When a two-dimensional crystal of ZrSnS3Se (Cm, No. 8) (N = 2 layers) is calculated with rev-vdW-DF2, the cleavage energy is 0.36 J/m2.